At the DFT-r2SCAN level, Ba2GdSbO6 double perovskite shows a unit cell volume of 612.8 Å³ and a number of formula units Z of 4.